Simulation summary

## CdHgZnS3 (space group #44)
PET-OMAD-S (machine-learned potential) results
volume per atom: 22.9 A^3/atom